r²SCAN predicts that Nb₂Si₂Ta (P4/mbm) has a unit cell volume of 157.6 Å³ and a number of atoms in the cell of 10.
PBEsol predicts that BaLa₅Sb₆ (C2/m) has a unit cell volume of 834.1 Å³ and a number of atoms in the cell of 24.
PBEsol predicts that LiRuY₂ (Fm-3m) has a volume of the unit cell of 324.0 Å³ and a number of formula units Z of 4.
r²SCAN predicts that Mo6AlSn (Pm-3) has a unit cell volume (Z = 1) of 127.2 Å³ and a volume per atom of 15.90 Å³.
LDA predicts that Li3Ag (Cmmm) has a volume of the conventional unit cell (Z = 2) of 123.6 Å³.
r2SCANh predicts that D03 AlFe₃ has a cell volume V of 198.4 Å³ and a number of atoms in the cell of 16.
r²SCAN predicts that Au₃NiZr₂ (P4mm) has a cell volume of 106.0 Å³, a number of atoms in the cell of 6 and a volume per atom of 17.67 Å³.
vdW-DF3-opt2 gives Bi2LaAlO6 (R3) a unit-cell volume (hexagonal axes, 30 atoms) of 431.4 Å³.
LDA gives Hf2SSeTe2 (P3m1) a conventional cell volume of 150.1 Å³, a number of formula units Z of 1 and a volume per atom of 25.01 Å³.
LDA predicts that Pb2Si4C5Ge (Cm) (remark: doubtful: a reported test of magnetic order or of stability may not show what is said of it) has a volume of the conventional unit cell of 399.6 Å³, a number of formula units Z of 2 and a volume per atom of 16.65 Å³.
r²SCAN predicts that Sr2O(CN2) (C2/c) has a cell volume V (24 atoms) of 390.5 Å³.
r2SCAN+D4 gives ILi (I4/mmm) a unit-cell volume (Z = 30) of 1654 Å³.
PBE+U gives Cs₂O₁₃V₅ (I4mm) a cell volume (40 atoms) of 794.4 Å³.
r²SCAN predicts that Cd₄S₃Se (Cm) has a unit-cell volume of 419.7 Å³ and a number of formula units Z of 2.
r2SCAN+rVV10 gives BiSb₃Se₄Te₂ (Pm) a volume of the conventional unit cell of 295.9 Å³, a number of atoms in the cell of 10 and a volume per atom of 29.59 Å³.
PBEsol gives Al₂N₅Sc₂Y (R3m) a conventional cell volume (hexagonal axes, Z = 3) of 319.3 Å³.